DFT results

Q: What does r²SCAN give for Ti2Ta2NbB6 (titanium tantalum niobium boride) (Cmmm, No. 65)?
A: The hull distance is 18 meV per atom, the cohesion energy is 7.20 eV/atom, the total density of states (TDOS) at E_F is 0.18 per eV per atom, the unrenormalized Sommerfeld coefficient γ_0 is 4.7 mJ/(mol K²), the ρ_calc is 8.95 g/cm³ and the formation enthalpy with spin-orbit coupling is -0.938 eV/atom.